We ran r²SCAN on Y4Mg3Ir (P4/mmm) and found that its elastic stiffness constant C11 is 92.9 GPa, its elastic stiffness constant C12 is 41.1 GPa, its elastic stiffness constant C13 is 46.6 GPa, its elastic stiffness constant C33 is 52.8 GPa, its elastic stiffness constant C44 is 40.1 GPa and its elastic stiffness constant C66 is 34.1 GPa.
When a ScRh3(100)/tungsten trioxide (001) Schottky contact is calculated with r2SCAN+rVV10 with HSE06 band edges (remark: this method failed a lab check: a barrier's change between two metals on one substrate), the electron barrier height is -0.88 eV and the hole barrier height is 2.54 eV.
We ran r2SCAN+rVV10 on triclinic La2Bi7O14 (P1) and found that its E_form is -1.81 eV per atom.
We ran r2SCAN+U on rhombohedral CaCrTi(PO4)3 (R3c) and found that its E_form is -2.83 eV per atom.
We ran MS0 on the Ca_Hf defect in tetragonal Hf2Ge (I4/mcm) (1 in 16) (remark: doubtful: it includes the strain energy of another functional's geometry) and found that its substitutional energy is 2.31 eV.
We ran r²SCAN on monoclinic Ca8Pt2Ge (Cm) and found that its 3d-projected local density of states at the Fermi level per eV per calcium atom is 0.37, its 5d-projected local density of states at the Fermi level per eV per platinum atom is 0.058, its 4s-projected local density of states at the Fermi level per eV per germanium atom is 0.025 and its 4p-projected local density of states at the Fermi level per eV per germanium atom is 0.42.
When tetragonal Zr2FeIr2CoAl2 (P-4m2) (+1.5% uniaxial strain along [001]) is calculated with HSE06, the magnetic moment per atom is 0.12 μB per atom.
When tetragonal Ag2BeSiS4 (I-4) (at 300 K) is calculated with r²SCAN, the lattice thermal conductivity is 1.4 W/mK, the isotope-pure lattice thermal conductivity (LTC) is 1.4 W/mK, the lattice thermal conductivity at a grain size of 100 nm is 1.2 W/mK, the thermal diffusivity due to phonons is 0.76 mm²/s, the isochoric volumetric heat capacity is 1.85 MJ/(m³ K) and the mode-heat-capacity-weighted average anharmonic linewidth as a percentage of frequency is 3.7.
When orthorhombic Y4BSe3 (Cmmm) is calculated with r²SCAN, the V/N is 23.1 Å³ per atom.
We ran r2SCAN+rVV10 on tetragonal CH3NdO7S (P43) and found that its mean atoms-in-molecules (AIM) charge on Nd is 2.39 e, its mean atoms-in-molecules (AIM) charge on H is 0.46 e, its mean atoms-in-molecules (AIM) charge on C is 1.69 e, its mean atoms-in-molecules (AIM) charge on S is 4.12 e and its mean atoms-in-molecules (AIM) charge on O is -1.37 e.
When orthorhombic ScSn (Cmcm) is calculated with r²SCAN, the bulk modulus is 76 GPa.
When tetragonal WSn2 (I4/mcm) is calculated with PET-OMAD-S (machine-learned potential), the V/N is 20.5 Å³ per atom.